triclinic Cu$_{3}$Mo$_{2}$O$_{9}$ (P-1) by r2SCAN+U, at 0 K, by one route → spontaneous polarisation 0 μC/cm²